DFT results

Formula  Symmetry  System  Functional  Surface IP (G0W0) [eV]  Depth of the G0W0 conduction band minimum below the vacuum level at the most stable surface [eV]
BaCdPF  P4/nmm  (102) surface  band alignment in G0W0 (on r²SCAN's bands)  4.37  2.25